First-principles data

HgPO₂I [P2₁/m, no. 11]; r2SCAN+rVV10; volume 20.2 Å³/atom
Te₂AsPCl₂ [Cm, no. 8]; r2SCAN+D3(BJ); volume 26.3 Å³/atom
InAuI₂ [C2/m, no. 12], uniaxially strained by +0.5% along [100]; MACE-MPA-0 (machine-learned potential); volume 42.1 Å³/atom
BaSr2Sn3O9 [C2]; r²SCAN; volume 13.6 Å³/atom
Hf3Os2InBi [I4/mmm]; r²SCAN; volume 20.6 Å³/atom
W₅MoAl₂ [P4̄m2, no. 115]; HSE06; volume 15.2 Å³/atom
Ba₂Ca₂Au₃ [C2/m, no. 12]; r²SCAN; volume 33.8 Å³/atom
PdCuZn₂ [Fm3̄m, no. 225]; r²SCAN; volume 13.3 Å³/atom
BaPdGa [C2/m, no. 12]; r²SCAN; volume 27.6 Å³/atom
NaInNpCl₆ [P3̄1c, no. 163]; r2SCAN+rVV10; volume 30.6 Å³/atom
Al₄N₃As [R3̄m, no. 166]; PET-OMAD-S (machine-learned potential); volume 10.5 Å³/atom
LiCa₃RuO₆ [R3̄c, no. 167]; r²SCAN; volume 11.9 Å³/atom